Calculated properties

With r2SCAN+rVV10, we obtain for triclinic ordered GaTe0.5S2.5 [P1, #1] a magnetic moment of 0.00 μB/atom.

With r2SCAN+rVV10, we obtain for BAs(110)/rhombohedral Al2O3(01-12) a work of separation of 1.12 J/m², a shortest distance across of 1.50 Å and an interface dipole of 1.91 eV.